First-principles data

According to PET-MAD-S 1.6 (machine-learned potential), potassium tantalum fluoride (KTaF<sub>6</sub>) (Fm-3m) has a volume of the unit cell (32 atoms) of 751.6 Å³.
At the vdW-DF3-opt2 level, orthorhombic FeLuO<sub>3</sub> (Pnma) shows a volume of the unit cell (20 atoms) of 217.2 Å³.
At the PBEsol level, In<sub>4</sub>P<sub>3</sub>Sb (Pmm2) shows a volume of the unit cell of 219.9 Å³ and a number of formula units Z of 1.
At the r2SCAN+U level, YScCr2O8 (F222) shows a volume of the unit cell of 594.7 Å³ and a number of atoms in the cell of 48.
According to r2SCAN, Tl2CN2 (C2/m) has a volume of the unit cell (Z = 2) of 226.7 Å³ and a volume per atom of 22.67 Å³.
At the r2SCAN+rVV10 level, B<sub>4</sub>Ce<sub>4</sub>I<sub>5</sub> (C2/m) shows a volume of the unit cell (26 atoms) of 793.3 Å³.
According to r2SCAN, strontium gold arsenide (SrAuAs) (P6<sub>3</sub>/mmc) has a volume of the unit cell of 148.6 Å³ and a number of atoms in the cell of 6.
According to r2SCAN+rVV10, AlCdSSb (Pca2<sub>1</sub>) has a volume of the unit cell of 427.2 Å³, a number of atoms in the cell of 16 and a volume per atom of 26.70 Å³.
According to r2SCAN, Cu<sub>2</sub>GeHgSe<sub>3</sub>Te (Cm) has a volume of the unit cell (Z = 2) of 392.5 Å³.
At the HSE06 level, magnesium oxide (MgO) (P6<sub>3</sub>mc) shows a volume of the unit cell of 94.90 Å³ and a number of formula units Z of 4.
According to PET-OMAD-S (machine-learned potential), LuInN2 (P3m1) has a volume of the unit cell of 63.10 Å³, a number of atoms in the cell of 4 and a volume per atom of 15.78 Å³.
According to r2SCAN+rVV10, barium iridium tin nitride (Ba<sub>2</sub>IrSnN) (P4/mmm) has a volume of the unit cell (5 atoms) of 134.9 Å³ and a volume per atom of 26.99 Å³.
According to MACE-MPA-0 (machine-learned potential), intermetallic Ni<sub>3</sub>In<sub>2</sub> (P-3m1) has a volume of the unit cell of 79.96 Å³, a number of formula units Z of 1 and a volume per atom of 15.99 Å³.
According to r2SCAN+D4, orthorhombic GeS (Pnma) has a volume of the unit cell (Z = 4) of 170.1 Å³.
According to PBEsol, half-Heusler CoSbZr has a volume of the unit cell of 218.4 Å³, a number of formula units Z of 4 and a volume per atom of 18.20 Å³.
According to r2SCAN+rVV10, V2C (P-3m1) has a volume of the unit cell (Z = 1) of 32.07 Å³.
According to r2SCAN, magnesium zirconium nitride (MgZr<sub>3</sub>N<sub>4</sub>) (P6<sub>3</sub>/mmc) has a volume of the unit cell of 188.2 Å³ and a number of formula units Z of 2.
According to PBE+D3(BJ), double perovskite AgBr<sub>6</sub>Cs<sub>2</sub>In has a volume of the unit cell of 1356 Å³ and a number of atoms in the cell of 40.
According to SevenNet-0 (machine-learned potential), rock-salt CTa has a volume of the unit cell (8 atoms) of 90.19 Å³.
At the r2SCAN level, scandium zirconium nitride (Sc<sub>3</sub>Zr<sub>2</sub>N<sub>5</sub>) (Immm) shows a volume of the unit cell (20 atoms) of 232.6 Å³ and a volume per atom of 11.63 Å³.
At the MACE-MPA-0 (machine-learned potential) level, CoAu3 (I4/mmm) (remark: not the ground state) shows a volume of the unit cell of 131.9 Å³ and a number of atoms in the cell of 8.
According to PBEsol, BK<sub>2</sub>LiP<sub>2</sub> (C2/m) has a volume of the unit cell (Z = 4) of 571.8 Å³.
According to r2SCAN, B<sub>2</sub>O<sub>4</sub>Sr (C2) has a volume of the unit cell of 171.6 Å³ and a number of atoms in the cell of 14.
According to r2SCAN+rVV10, tungsten molybdenum oxide (WMo<sub>2</sub>O<sub>8</sub>) (P-3m1) has a volume of the unit cell of 165.8 Å³ and a number of atoms in the cell of 11.
According to PET-OMat-S (machine-learned potential), As<sub>5</sub>Ga<sub>2</sub>In<sub>4</sub>N (C2) has a volume of the unit cell (Z = 2) of 597.0 Å³.
According to r2SCAN, intermetallic NbVMoAl (Ama2) has a volume of the unit cell of 247.8 Å³ and a number of formula units Z of 4.
According to MACE-MPA-0 (machine-learned potential), Al<sub>8</sub>Ba<sub>4</sub>Ga<sub>6</sub>GeSi (I-42m) has a volume of the unit cell of 923.9 Å³ and a number of formula units Z of 2.
According to r2SCAN+rVV10, Al<sub>4</sub>C<sub>2</sub>MnV<sub>3</sub>Y<sub>2</sub> (Fmmm) (remark: not the ground state) has a volume of the unit cell of 745.2 Å³, a number of formula units Z of 4 and a volume per atom of 15.53 Å³.
According to PET-OMAD-S (machine-learned potential), titanium tungsten nitride (TiWN) (P3m1) has a volume of the unit cell of 35.68 Å³ and a number of atoms in the cell of 3.
At the SevenNet-0 (machine-learned potential) level, Fe4CoAl2 (R-3m) shows a volume of the unit cell (hexagonal axes, 21 atoms) of 245.5 Å³ and a volume per atom of 11.69 Å³.
At the optPBE-vdW level, BaClSTl (R3m) shows a volume of the unit cell (hexagonal axes) of 420.0 Å³, a number of formula units Z of 3 and a volume per atom of 35.00 Å³.
At the r2SCAN level, Dy2CN2O2 (P-3m1) shows a volume of the unit cell (Z = 1) of 97.99 Å³ and a volume per atom of 14.00 Å³.